SrVN2 [P4/nmm] | r²SCAN+rVV10 | calculated smallest valence-to-conduction band separation at the same k-point 0.43 eV | calculated band gap with SOC 0.28 eV
CaGa2N2 [R-3m] | HSE06 | calculated smallest valence-to-conduction band separation at the same k-point 2.35 eV